{"formula": "pentatitanium trisilicide (Ti₅Si₃)", "sg": "P6₃/mcm", "xc": "PBEsol", "ρ_calc [g/cm3]": 4.47, "decomposition energy (negative if stable) [meV/atom]": -38, "density of states at the Fermi energy [per eV per atom]": 0.53, "experiment": "density 4.3 g/cm³"}